Calculated properties

At the DFT (PBEsol) level, La4Zn4InSn3 in Pm shows a unit cell volume of 293.9 Å³ and a number of atoms in the cell of 12.
According to PET-OMat-S (machine-learned potential), Mg₂Ir₂P in #127 has a unit cell volume (Z = 2) of 164.0 Å³.
At the DFT (r2SCAN) level, Ca₂Pd₂Ge in #43 shows a unit cell volume of 856.8 Å³, a number of formula units Z of 8 and a volume per atom of 21.42 Å³.
According to WC, MgHfSi in #194 has a unit cell volume (Z = 2) of 105.3 Å³.
According to DFT (r2SCAN), TiPd₈Sn₂ in #12 has a unit cell volume (Z = 2) of 351.3 Å³.
According to DFT (r2SCAN), PtIn in P63/mmc has a unit cell volume of 81.32 Å³ and a number of formula units Z of 2.
At the DFT (r2SCAN) level, SrMgPt₂In in #119 shows a unit cell volume of 222.7 Å³ and a number of formula units Z of 2.
According to hybrid DFT (HSE06), Hf4VCrN4 in Cm has a unit cell volume of 244.6 Å³ and a number of atoms in the cell of 20.
According to HSEsol, Al₁₅BiSb₈As₈ in #5 has a unit cell volume (64 atoms) of 1663 Å³.
At the PBE0 level, tetragonal BaC₂ in #139 shows a unit cell volume of 138.2 Å³ and a number of atoms in the cell of 6.
According to DFT (PBEsol), SrBi₂HfO₆ in #146 has a unit cell volume (hexagonal axes, Z = 3) of 462.9 Å³ and a volume per atom of 15.43 Å³.
According to DFT (LDA), YAgTeS in #35 has a unit cell volume of 376.4 Å³ and a number of atoms in the cell of 16.